First-principles data

Ni2AuSn (Fm-3m) | PET-OMat-S (machine-learned potential) | unit-cell volume 237.1 Å³ | number of formula units Z 4
Au5Ag4Sn (P3m1) | PBEsol | cell volume V 196.4 Å³ | number of formula units Z 1 | volume per atom 19.64 Å³
Al4NAsSb2 (R3m) | LDA | volume of the conventional unit cell (hexagonal axes, 24 atoms) 525.8 Å³ | volume per atom 21.91 Å³
Mo4Co3NiGe4 (Pm) | PBEsol | cell volume (12 atoms) 157.0 Å³
Na3Au(S2O3)2·2H2O (P21/c) | r2SCAN | cell volume V 1108 Å³ | number of atoms in the cell 80
La2B2C3 (C2/m) | r2SCAN | unit-cell volume 228.3 Å³ | number of atoms in the cell 14
AlIn3PAs3 (Amm2) | PBEsol | volume of the unit cell 417.3 Å³ | number of atoms in the cell 16
SrGaB2S5O (P1) | PBEsol | unit-cell volume (Z = 1) 185.6 Å³
LaLu2NO2 (P-3m1) | LDA | cell volume (Z = 1) 81.51 Å³ | volume per atom 13.58 Å³
Zr4TaIn3 (I4/mmm) | r2SCAN | volume of the unit cell (16 atoms) 344.6 Å³
TaCoAl (Cmmm) | PBEsol | conventional cell volume 166.6 Å³ | number of atoms in the cell 12
Ag (Fm-3m) | GFN1-xTB (tight binding) | unit-cell volume 75.72 Å³ | number of atoms in the cell 4
Sc3As2 (R-3m) | r2SCAN | unit cell volume (hexagonal axes, Z = 3) 342.3 Å³
ZrNiAl-type HfRuP | r2SCAN | unit-cell volume (Z = 3) 134.0 Å³
EuGdAlO4 (I4mm) | r2SCAN | unit-cell volume 166.7 Å³ | number of formula units Z 2
Nb8ReWMo2 (C2/m) | PBEsol | volume of the conventional unit cell (Z = 2) 398.4 Å³ | volume per atom 16.60 Å³
Mn2C (Pnnm) | PBEsol | volume of the unit cell (Z = 2) 54.66 Å³
Cu7Ge (Fm-3m) | vdW-DF | unit cell volume (Z = 4) 422.9 Å³
TaPt (P4/mmm) | EAM (force field) (remark: doubtful: it relaxed to a cell whose proportions differ from the given one's by over 8%) | volume of the unit cell 33.16 Å³ | number of atoms in the cell 2 | volume per atom 16.58 Å³
Cs7Sn2Cl11 (Pmm2) | r2SCAN+rVV10 | unit-cell volume (Z = 1) 647.4 Å³
Pd2CuSn (P4/mmm) | OFR2 | volume of the unit cell (4 atoms) 60.53 Å³
CaGa5 (P6/mmm) | LDA | cell volume V (6 atoms) 114.2 Å³
Ge4ICl (P3m1) | r2SCAN+D4 | cell volume V 166.9 Å³ | number of formula units Z 1 | volume per atom 27.81 Å³
Cr2Rh5 (C2/c) | r2SCAN | unit cell volume (Z = 4) 379.4 Å³ | volume per atom 13.55 Å³